Calculated properties

Within r2SCAN, NbP2O7 (Pca21) is found to have a calculated Eg^dir of 0.48 eV.